compound & symmetry & case & method & energy of formation [eV per atom] \\
\hline
Al$_{3.5}$Ni$_{0.5}$C$_{3}$ & #166 & chemically disordered alloy & r2SCAN meta-GGA & -0.03 \\